Simulation summary

Within PBEsol, Gd_Nb in NbO (niobium monoxide) (space group Pm-3m) (1 in 12) is found to have a D(E) averaged from about 0.4 eV below to about 0.4 eV above EF of 0.354 states/eV per atom, a spin polarization ratio near the Fermi energy of -2.90 %, a net spin magnetic moment per cell of 6.895 μ_B and a maximum local spin moment of 6.715 μ_B.
Within PBEsol, Rh5Pd3Mo (space group Imm2) is found to have a D(E) averaged from about 0.4 eV below to about 0.4 eV above EF of 1.003 states/eV per atom and a mixing energy relative to MoPd8 and MoRh8 in the I4/mmm structure of 45.03 meV atom⁻¹.
Within HSE06, Zn3Mg4 (space group R-3) is found to have a D(E) averaged from about 0.4 eV below to about 0.4 eV above EF of 0.276 states/eV per atom.
Pd4CoFe5 (space group Pmmm) was studied in r²SCAN, where its D(E) averaged from about 0.4 eV below to about 0.4 eV above EF equals 0.724 states/eV per atom, its spin polarization ratio near the Fermi energy equals -65.97 % and its maximum local spin moment equals 3.316 μ_B.